La3FeGa3Ge2 in P-62m by N12 => density of states within about 0.2 eV of the Fermi energy 0.581 states/eV per atom
rhombohedral ZnNiIrBa in No. 160 by r²SCAN => density of states within about 0.2 eV of the Fermi energy 0.527 states/eV per atom, avg. Fermi velocity vF 3.923 10⁵ m/s
cubic Pb₂Pt in No. 225, on the lattice of PtIn2 by DFT-LDA => density of states within about 0.2 eV of the Fermi energy 0.416 states/eV per atom, avg. Fermi velocity vF 9.194 10⁵ m/s
hexagonal Hg₂U in No. 191, +3.6% biaxial strain in the (0001) plane by DFT-LDA => density of states within about 0.2 eV of the Fermi energy 1.782 states/eV per atom, avg. Fermi velocity vF 1.818 10⁵ m/s, spin polarisation in the vicinity of the Fermi level 58.15 %, largest atomic spin magnetic moment 2.555 μ_B
trigonal MoTaSSe₃ in No. 156 by BEEF-vdW => density of states within about 0.2 eV of the Fermi energy 0.482 states/eV per atom
tetragonal InAu₂Zr₃ in No. 123 by r²SCAN => density of states within about 0.2 eV of the Fermi energy 0.849 states/eV per atom
trigonal MoSeTe in No. 164 by MGGAC => density of states within about 0.2 eV of the Fermi energy 0.458 states/eV per atom
rhombohedral AlTi₂C in No. 166 by DFT-LDA => density of states within about 0.2 eV of the Fermi energy 0.365 states/eV per atom, avg. Fermi velocity vF 3.965 10⁵ m/s
tetragonal Ga₂AgLaMg in No. 119 by r²SCAN => density of states within about 0.2 eV of the Fermi energy 0.425 states/eV per atom
trigonal SnNi₂MnSc₂ in No. 164 by r²SCAN+rVV10 => density of states within about 0.2 eV of the Fermi energy 0.502 states/eV per atom, spin polarisation in the vicinity of the Fermi level 12.25 %, largest atomic spin magnetic moment 4.096 μ_B
C15 V₂Ta in No. 227 by WC => density of states within about 0.2 eV of the Fermi energy 1.566 states/eV per atom
tetragonal Pt₂MnSc in No. 123 by DFT-LDA => density of states within about 0.2 eV of the Fermi energy 0.533 states/eV per atom, avg. Fermi velocity vF 3.769 10⁵ m/s, spin polarisation in the vicinity of the Fermi level -73.57 %, largest atomic spin magnetic moment 3.327 μ_B, orbital contribution to the magnetic moment of the most magnetic element 0.054 μ_B
TiS in P-6m2 by r²SCAN-L => density of states within about 0.2 eV of the Fermi energy 0.180 states/eV per atom, avg. Fermi velocity vF 2.229 10⁵ m/s
Al3Zr in P4/mmm by HSE => density of states within about 0.2 eV of the Fermi energy 0.637 states/eV per atom
cubic Sn₂Ir in No. 225, +1.6% biaxial strain in the (001) plane by LAK => density of states within about 0.2 eV of the Fermi energy 0.389 states/eV per atom, avg. Fermi velocity vF 8.102 10⁵ m/s
TiRhAg2 in I4/mmm, at 3 GPa by GGA-PBEsol => density of states within about 0.2 eV of the Fermi energy 0.412 states/eV per atom, avg. Fermi velocity vF 4.084 10⁵ m/s
tetragonal SnNi₅Mg in No. 123 by BLYP => density of states within about 0.2 eV of the Fermi energy 1.281 states/eV per atom
hexagonal BiIn₂Ni₆Sb in No. 187 by revTPSS => density of states within about 0.2 eV of the Fermi energy 0.603 states/eV per atom
orthorhombic Fe₂Ir₂CaSrSi₄ in No. 21, on the lattice of SrCaIr2Fe2Ge4 by optB86b-vdW => density of states within about 0.2 eV of the Fermi energy 0.636 states/eV per atom
LaScP2 in R-3m by GGA-PBEsol => density of states within about 0.2 eV of the Fermi energy 0.148 states/eV per atom
monoclinic Pt₂NbS₄Te₂ in No. 12 by HSE06+D3(BJ) => density of states within about 0.2 eV of the Fermi energy 0.257 states/eV per atom
hexagonal MoWTa₂P₄(112̄0) slab in No. 187, 4.9 Å film by HSE => density of states within about 0.2 eV of the Fermi energy 0.365 states/eV per atom
orthorhombic BiTiZr₂ in No. 63, -2.25% uniaxial strain along [001], other dimensions held by WC => density of states within about 0.2 eV of the Fermi energy 1.043 states/eV per atom
W5Ti3 in P-4m2 by r²SCAN+SOC (remark: doubtful) => density of states within about 0.2 eV of the Fermi energy 1.008 states/eV per atom
monoclinic W₃TaC₂N₂ in No. 8 by GGA-PBEsol => density of states within about 0.2 eV of the Fermi energy 0.220 states/eV per atom
NbMo in Cmmm by DFT-LDA => density of states within about 0.2 eV of the Fermi energy 0.633 states/eV per atom, avg. Fermi velocity vF 7.488 10⁵ m/s
rhombohedral Sn₆AuCo in No. 148 by GGA-PBEsol => density of states within about 0.2 eV of the Fermi energy 0.538 states/eV per atom
FeCo2Sn in P4/mmm by DFT-LDA (remark: doubtful: it relaxed to a cell whose proportions differ from the given one's by over 8%) => density of states within about 0.2 eV of the Fermi energy 1.222 states/eV per atom, avg. Fermi velocity vF 1.696 10⁵ m/s, spin polarisation in the vicinity of the Fermi level -74.15 %, largest atomic spin magnetic moment 2.443 μ_B, magnetocrystalline anisotropy energy (positive for an easy axis) -0.011 meV per atom, MAE per unit volume (positive for easy-axis anisotropy) -0.141 MJ/m³
tetragonal AlCo₂FeC in No. 123, -2% biaxial strain in the (100) plane by HSE => density of states within about 0.2 eV of the Fermi energy 0.071 states/eV per atom, spin polarisation in the vicinity of the Fermi level 32.25 %, largest atomic spin magnetic moment 2.546 μ_B
tetragonal BiCdCs in No. 129, +5.4% shear strain between [100] and [001] by optB88-vdW => density of states within about 0.2 eV of the Fermi energy 0.141 states/eV per atom
tetragonal Ni₂YbGe₂ in No. 139, +1.5% uniaxial strain along [001] by WC => density of states within about 0.2 eV of the Fermi energy 1.478 states/eV per atom
cubic AlHgCoRh in No. 216, on the lattice of RhCoZnAl by DFT-LDA => density of states within about 0.2 eV of the Fermi energy 0.555 states/eV per atom, avg. Fermi velocity vF 3.629 10⁵ m/s, largest atomic spin magnetic moment 0.000 μ_B